orthorhombic Cl2H2MnO in Pnma, no. 62, (100) surface, 13.3-Å-thick slab by N12 => largest spin moment on one atom 4.440 μB
ordered inverse spinel Cl4FeLi2 by r²SCAN+U => electron density of states mass 12 m_e, effective density of conduction states at 300 K 1.1e+21 per cm³, distance to the next conduction band of its spin 0.00 eV, hole mass 23 m_e, hole density of states mass 20 m_e, effective density of valence states at 300 K 2.2e+21 per cm³
monoclinic BCaH3NiO10P2 in C2/c, no. 15 by r²SCAN+U => distance to the next valence band of its spin 0.00 eV
orthorhombic Al2B3N5 in Imm2, no. 44, +2% biaxial strain in (001), no Poisson relaxation by B1WC => calculated band gap 4.36 eV